rutile O2Sn (space group P42/mnm), +1.5% biaxial strain in the (100) plane by GGA-PBEsol → strain energy 4.170 meV per atom, avg. in-plane stress (+ = tension) 3.778 GPa
CoGeNi3Si3 (space group R3), -3% biaxial strain in the (0001) plane by SevenNet-l3i5 (machine-learned potential) → strain energy 13.07 meV per atom, avg. in-plane stress (+ = tension) -5.787 GPa
Se4Ti3 (space group C2/m), +3.6% shear strain between [010] and [001] by PET-OMat-S (machine-learned potential) → strain energy 3.207 meV per atom, shear stress component 1.415 GPa
Hf2NSc (space group P63/mmc), +3% biaxial strain in the (10-10) plane, other dimensions held by r²SCAN (remark: doubtful) → strain energy 28.27 meV per atom
Cl2FLa (space group P63/mmc), -1.6% biaxial strain in the (0001) plane by HSE06+D3 → strain energy 6.732 meV per atom, avg. in-plane stress (+ = tension) -2.680 GPa
layered hexagonal MgMoN2, +2% uniaxial strain along [0001], other dimensions held by r²SCAN+SOC → strain energy 6.469 meV per atom, longitudinal stress in uniaxial tension (+) or compression (−) 10.59 GPa
CFSr (space group C2/m), -4.5% biaxial strain in the (001) plane by r²SCAN → strain energy 26.11 meV per atom, avg. in-plane stress (+ = tension) -5.369 GPa
K2TaNbO6 (space group Imm2), +2% biaxial strain in the (010) plane by GGA-PBEsol → strain energy 7.448 meV per atom, avg. in-plane stress (+ = tension) 4.144 GPa
Al2AsSb (space group P3m1), +1% biaxial strain in the (0001) plane, other dimensions held by LDA+SOC → strain energy 2.288 meV per atom, avg. in-plane stress (+ = tension) 1.472 GPa
HgSe7TeZn7 (space group P3m1), -2% uniaxial strain along [0001] by Stillinger-Weber (force field) → strain energy 2.336 meV per atom, longitudinal stress in uniaxial tension (+) or compression (−) -1.545 GPa
L12 GeMn3 (space group Pm-3m), +1% biaxial strain in the (001) plane by PET-OMat-S (machine-learned potential) → strain energy 1.143 meV per atom, avg. in-plane stress (+ = tension) 1.433 GPa
rhombohedral Bi2Se3, -3% uniaxial strain along [0001] by PET-OMAD-S+D3(BJ) (machine-learned potential) → strain energy 2.836 meV per atom, longitudinal stress in uniaxial tension (+) or compression (−) -0.982 GPa
Mg2Cd2ZnTe5 (space group R3m), +3.38% shear strain between [0001] and [1-100] by GGA-PBEsol → strain energy 1.341 meV per atom, shear stress component 0.388 GPa
Ga4AlP2As3 (space group R3m), -3% biaxial strain in the (0001) plane by GGA-PBEsol → strain energy 22.47 meV per atom, avg. in-plane stress (+ = tension) -5.791 GPa
D024 Pt3Ti, -2% biaxial strain in the (0001) plane by MEAM (force field) → strain energy 16.41 meV per atom, avg. in-plane stress (+ = tension) -8.945 GPa
NbMoPt6 (space group P4/mmm), -1% biaxial strain in the (001) plane by PET-OMat-S (machine-learned potential) → strain energy 3.224 meV per atom, avg. in-plane stress (+ = tension) -3.352 GPa
C5H8F4N2O (space group C2/c), +1.5% biaxial strain in the (001) plane by rVV10 → strain energy 0.286 meV per atom, avg. in-plane stress (+ = tension) 0.330 GPa
C15b Laves phase Cu4MgSn, -2% biaxial strain in the (001) plane by PET-OMAD-S (machine-learned potential) → strain energy 6.202 meV per atom, avg. in-plane stress (+ = tension) -3.659 GPa
SnSeTe, sheet, +1% biaxial strain in its plane by rev-vdW-DF2 → strain energy 1.541 meV per atom, average in-plane stress (tensile positive) 1.057 N/m
MgZnO2 (space group P4/mmm), +0.5% uniaxial strain along [110] by r²SCAN → strain energy 0.133 meV per atom, longitudinal stress in uniaxial tension (+) or compression (−) 0.980 GPa
A15 Nb3Sb, +1% uniaxial strain along [001] by PET-OMat-S (machine-learned potential) → strain energy 0.840 meV per atom, longitudinal stress in uniaxial tension (+) or compression (−) 1.462 GPa
Pd3Ti (space group Pmmn), +3% biaxial strain in the (001) plane by MEAM (force field) → strain energy 19.20 meV per atom, avg. in-plane stress (+ = tension) 6.567 GPa
AlBNP (space group Pmc21), +1% biaxial strain in the (001) plane by GGA-PBEsol → strain energy 2.377 meV per atom, avg. in-plane stress (+ = tension) 3.293 GPa
W (space group Pm-3n), +1.2% biaxial strain in the (110) plane by MACE-MPA-0 (machine-learned potential) → strain energy 4.796 meV per atom, avg. in-plane stress (+ = tension) 3.934 GPa